Simulation summary

r2SCAN+rVV10 gives TbCsS₂ (R3̄m, no. 166) (remark: 4f moments left out) a total magnetic moment of 0.00 μB per formula unit. r2SCAN+rVV10 predicts that cobalt oxyhydroxide (Pmn2₁, no. 31) has a total magnetic moment of 0.00 μB per formula unit. DFT-r2SCAN predicts that lutetium pyrosilicate (P4₁2₁2, no. 92) has a total magnetic moment of 0.00 μB per formula unit. DFT-r2SCAN predicts that PdBe₃₁O₃₂ (P1, no. 1) (remark: the magnetic order is undecided) has a total magnetic moment of 2.00 μB per formula unit. r2SCAN+U gives V2O3 (C2/c) (remark: the magnetic order is undecided) a total magnetic moment of 0.00 μB per formula unit. DFT-r2SCAN predicts that MoO3 (Ama2) has a total magnetic moment of 0.00 μB per formula unit. DFT-PBE gives rubidium hexabromostannate (P4/mnc, no. 128) a total magnetic moment of 0.00 μB per formula unit. DFT-r2SCAN gives Sc₂Sr₂O₅ (Pnma, no. 62) a total magnetic moment of 0.00 μB per formula unit. DFT-r2SCAN gives Fe2VAl (Fm-3m) a total magnetic moment of 0.00 μB per formula unit. DFT-r2SCAN predicts that AlBe₂MgP₃ (P6₃mc, no. 186) has a total magnetic moment of 0.00 μB per formula unit. DFT-r2SCAN predicts that RhMgF₆ (P3, no. 143) (remark: another spin order may be lower) has a total magnetic moment of 1.00 μB per formula unit. DFT-r2SCAN gives VKCl₆ (C2/c, no. 15) a total magnetic moment of 0.00 μB per formula unit. r2SCAN+U gives K₂VCO₇P (P2₁/m, no. 11) a total magnetic moment of 0.00 μB per formula unit. PBEsol+SOC gives IrNa₄S₄ (C2/m, no. 12) (remark: not the ground state) a total magnetic moment of 2.18 μB per formula unit. r2SCAN+rVV10 gives WRh₂O₇ (P1̄, no. 2) (remark: the magnetic order is undecided) a total magnetic moment of 0.00 μB per formula unit. r2SCAN+rVV10 gives Zn₂LiKAs₂ (P3̄m1, no. 164) a total magnetic moment of 0.00 μB per formula unit. r2SCAN+rVV10 gives NpInCaCl₆ (P3̄1c, no. 163) a total magnetic moment of 4.00 μB per formula unit. r2SCAN+rVV10 gives AgLi₅As₂ (I4̄2d, no. 122) a total magnetic moment of 0.00 μB per formula unit. r2SCAN+U predicts that Cr₅La₅O₁₄ (C2/c, no. 15) has a total magnetic moment of 0.00 μB per formula unit. HSE12s predicts that Fe₂SrSb₂ (P3̄m1, no. 164) (remark: doubtful: it relaxed to a cell whose proportions differ from the given one's by over 8%; another spin order may be lower) has a total magnetic moment of 7.57 μB per formula unit. MS0 predicts that CdI2-type VBr2 (P-3m1) (remark: not the ground state) has a total magnetic moment of 3.0 μB per formula unit. HSEsol gives Ag₂TeSe₂S (P2₁/c, no. 14) a total magnetic moment of 0.00 μB per formula unit. DFT-r2SCAN gives CoK₆O₄ (P6₃mc, no. 186) a total magnetic moment of 0.00 μB per formula unit. DFT-r2SCAN predicts that BeMg₄Si₅F₃₀ (P1, no. 1) has a total magnetic moment of 0.00 μB per formula unit. DFT-r2SCAN gives NaGaSe2 (I-42d) a total magnetic moment of 0.00 μB per formula unit. r2SCAN+rVV10 gives CdHg₃As₂I₂ (Pmc2₁, no. 26) a total magnetic moment of 0.00 μB per formula unit. DFT-r2SCAN predicts that CuPdNi₄ (C2/m, no. 12) has a total magnetic moment of 3.11 μB per formula unit. DFT-PBEsol predicts that Ni₂Zr₃LiN (Fd3̄m, no. 227) has a total magnetic moment of 0.00 μB per formula unit. DFT-PBE predicts that Fe₄MgLiP₄ (Cmmm, no. 65) has a total magnetic moment of 0.00 μB per formula unit. HSE06+D3 gives Te₂S₄O₆F₂ (P1̄, no. 2) a total magnetic moment of 0.00 μB per formula unit. r2SCAN+rVV10 predicts that Pb₂GeSiO₆ (R3̄, no. 148) has a total magnetic moment of 0.00 μB per formula unit. DFT-PBEsol gives Pd₂FeMn (I4̄m2, no. 119) (remark: another spin order may be lower) a total magnetic moment of 0.58 μB per formula unit.